1. KLi2Br3 [Immm]: r2SCAN+rVV10 electron density of states mass 0.38 m_e, effective density of conduction states at 300 K 5.8e+18 per cm³, distance to the next conduction band 1.74 eV, hole mass 1.2 m_e, hole density of states mass 1.3 m_e, effective density of valence states at 300 K 3.6e+19 per cm³